Computed values

In2Si2O7 in C2/m, interstitial O by hybrid DFT (HSE06) => transition level above valence band (+1/0) 1.63 eV, transition level below conduction band (+1/0) 3.08 eV, transition level above valence band (0/-2) 2.87 eV, transition level below conduction band (0/-2) 1.84 eV
Zr3IrAu2Zn3 in P-62m by DFT (r2SCAN) => field gradient Vzz (Zr) 1.42 ×10²¹ V/m², quadrupole coupling size (Zr) 6.06 MHz, highest NQR line (Zr) 1.78 MHz, field gradient Vzz (Zn) -1.51 ×10²¹ V/m², field gradient's asymmetry (Zn) 0.83
HgUCl5 in Imma by r2SCAN+rVV10 => volume 35 Å³ per atom
Ti2Ta3Ru in P63/mmc by DFT (r2SCAN) => resistivity times mean free path along worst axis 46.8 ×10⁻¹⁶ Ω m²